Simulation summary

Calculations on Al on Si's site in alpha-quartz SiO2 (P3221) with r2SCAN with HSE06 band edges (remark: further charges may be stable) yield a charge-state transition level (0/-) referenced to the VBM of 2.55 eV and a charge-state transition level (0/-) under the CBM of 5.23 eV.
Calculations on Va(Se) in yttrium selenide fluoride (YSeF) (P2_1/m) (Wyck. 2e, frac. coords [0.16, 0.25, 0.99]) with HSE (remark: further charges may be stable) yield a charge-state transition level (2+/+) referenced to the VBM of 2.45 eV, a charge-state transition level (2+/+) under the CBM of 0.60 eV, a charge-state transition level (+/0) referenced to the VBM of 2.71 eV and a charge-state transition level (+/0) under the CBM of 0.34 eV.
Calculations on Va(Hg) in HgP2 (P4_32_12) with r2SCAN with HSE06 band edges (remark: further charges may be stable) yield a charge-state transition level (0/-) referenced to the VBM of 0.03 eV, a charge-state transition level (0/-) under the CBM of 1.78 eV, a charge-state transition level (-/2-) referenced to the VBM of 0.19 eV and a charge-state transition level (-/2-) under the CBM of 1.62 eV.
Calculations on interstitial H in CaAgP (P-62m) with HSE yield a charge-state transition level (+/0) referenced to the VBM of 0.15 eV and a charge-state transition level (+/0) under the CBM of 0.00 eV.
Calculations on interstitial Sc in Sc2SeS2 (Immm) with HSE (remark: further charges may be stable) yield a charge-state transition level (3+/2+) referenced to the VBM of 1.75 eV and a charge-state transition level (3+/2+) under the CBM of 0.38 eV.
With r2SCAN with HSE06 band edges, we obtain for C(O) in Bi2O2(SO4) (C2/c) (Wyck. 8f, x/a = 0.09, y/b = 0.36, z/c = 0.78) (remark: further charges may be stable) a charge-state transition level (4+/2-) referenced to the VBM of 2.22 eV and a charge-state transition level (4+/2-) under the CBM of 1.81 eV.
Calculations on Li(Cd) in cadmium monosulfide (CdS) (P6_3mc) (2b site (1/3, 2/3, 0.83)) with r2SCAN+rVV10 with HSE06 band edges yield a charge-state transition level (0/-) referenced to the VBM of 0.34 eV and a charge-state transition level (0/-) under the CBM of 1.83 eV.
With DD-RSH-CAM, we obtain for S(Ge) in PdGeS3 (C2/m) (remark: further charges may be stable) a charge-state transition level (+/0) referenced to the VBM of 1.28 eV and a charge-state transition level (+/0) under the CBM of 1.45 eV.
Calculations on Nb vacancy in Ba3MgNb2O9 (P-3m1) with r2SCAN with HSE06 band edges yield a charge-state transition level (0/-) referenced to the VBM of 1.60 eV, a charge-state transition level (0/-) under the CBM of 2.67 eV, a charge-state transition level (-/5-) referenced to the VBM of 2.32 eV and a charge-state transition level (-/5-) under the CBM of 1.95 eV.
Calculations on La(Hf)-Y(Zr) in hafnium zirconate (HfZrO4) (Pc) (ordered mixed crystal) with HSE (remark: the host may rearrange around La_Hf–Y_Zr(+1)) yield a charge-state transition level (+/0) referenced to the VBM of 0.57 eV and a charge-state transition level (+/0) under the CBM of 5.02 eV.
With r2SCAN with HSE06 band edges, we obtain for C on N's site in Sr2CrN3 (P-1) (site 2i at 0.31 0.92 0.49) a charge-state transition level (+/0) referenced to the VBM of 0.47 eV, a charge-state transition level (+/0) under the CBM of 1.48 eV, a charge-state transition level (0/-) referenced to the VBM of 1.34 eV and a charge-state transition level (0/-) under the CBM of 0.61 eV.
Calculations on H(i) in Zn3BeTe4 (I-42m) with DD-RSH-CAM yield a charge-state transition level (+/-) referenced to the VBM of 1.05 eV and a charge-state transition level (+/-) under the CBM of 2.10 eV.
Calculations on C on N's site in Ca3N2 (R-3c) with r2SCAN with HSE06 band edges yield a charge-state transition level (3+/2+) referenced to the VBM of 0.76 eV, a charge-state transition level (3+/2+) under the CBM of 0.95 eV, a charge-state transition level (0/-) referenced to the VBM of 1.48 eV and a charge-state transition level (0/-) under the CBM of 0.24 eV.
With r2SCAN with HSE06 band edges, we obtain for Hf(Ba) in BaHf(BO3)2 (R-3c) a charge-state transition level (-/2-) referenced to the VBM of 5.36 eV, a charge-state transition level (-/2-) under the CBM of 1.23 eV, a charge-state transition level (2-/3-) referenced to the VBM of 6.05 eV, a charge-state transition level (2-/3-) under the CBM of 0.55 eV and a charge-state transition level (3-/4-) referenced to the VBM of 6.28 eV.
With HSE, we obtain for F(O) in stannous monofluorophosphate (SnPO3F) (P2_1/c) (Wyck. 4e, frac. coords [0.24, 0.58, 0.98]) a charge-state transition level (+/-) referenced to the VBM of 2.85 eV and a charge-state transition level (+/-) under the CBM of 1.61 eV.
Calculations on Ti on Ta's site in M-YTaO4 (C2/c) with r2SCAN with HSE06 band edges (remark: further charges may be stable) yield a charge-state transition level (0/-) referenced to the VBM of 1.12 eV, a charge-state transition level (0/-) under the CBM of 4.59 eV, a charge-state transition level (-/2-) referenced to the VBM of 5.21 eV and a charge-state transition level (-/2-) under the CBM of 0.50 eV.